First-principles data

1. tetragonal Ti2AuAl [P4/mmm, no. 123]: DFT-r2SCAN hull distance 0.0 meV/atom, cohesive energy (E_coh) 4.61 eV per atom, DOS(EF) 0.52 per eV per atom, γ_bare 4.92 mJ/(mol K²), crystallographic density Dx 8.13 g/cc, heat of formation with spin-orbit effects included -0.547 eV per atom
2. tetragonal VNiIrGa [I-4m2, no. 119]: DFT-r2SCAN hull distance 28 meV/atom, cohesive energy (E_coh) 5.30 eV per atom, DOS(EF) 0.29 per eV per atom, γ_bare 2.72 mJ/(mol K²), crystallographic density Dx 11.95 g/cc, heat of formation with spin-orbit effects included -0.471 eV per atom
3. monoclinic Pm2TbIn3Te6 [C2/m, no. 12]: r²SCAN+rVV10 (remark: 4f levels left out) hull distance 31 meV/atom, DOS(EF) 0.02 per eV per atom, γ_bare 0.7 mJ/(mol K²), crystallographic density Dx 6.33 g/cc, heat of formation with spin-orbit effects included -1.137 eV per atom
4. Ir4Pt [I4/m]: DFT-r2SCAN hull distance 51 meV/atom, cohesive energy (E_coh) 6.78 eV per atom, DOS(EF) 0.99 per eV per atom, γ_bare 11.70 mJ/(mol K²), crystallographic density Dx 22.22 g/cc, heat of formation with spin-orbit effects included 0.048 eV per atom